Calculated properties

compound & symmetry & system & method & remark & result \\
\hline
MgBeSe$_2$ & I-42d, No. 122 & Mg-site Li, under the most favorable growth conditions for the defect & r2SCAN with HSE06 band edges & further charges may be stable & defect formation energy E^f for a mid-gap Fermi level -0.22 eV \\
hexagonal WN (0001)/palmierite-type Sr$_3$V$_2$O$_8$ (0001) contact & - & - & r2SCAN+rVV10 with HSE06 band edges & this method failed a lab check: a barrier's change between two metals on one substrate & electron Schottky barrier 0.498 eV; hole Schottky barrier 4.73 eV \\